Within r2SCAN+rVV10, LaFe [#166] is found to have a La-5d N(E_F) per eV per La atom of 0.69, a La-4f N(E_F) per eV per La atom of 0.084 and a Fe-3d N(E_F) per eV per Fe atom of 0.74.

LaPt2Ge3 [I4/mmm] was studied in r²SCAN, where its La-5d N(E_F) per eV per La atom equals 0.82, its La-4f N(E_F) per eV per La atom equals 0.12, its Pt-5d N(E_F) per eV per Pt atom equals 0.43, its Ge-4s N(E_F) per eV per Ge atom equals 0.055 and its Ge-4p N(E_F) per eV per Ge atom equals 0.38.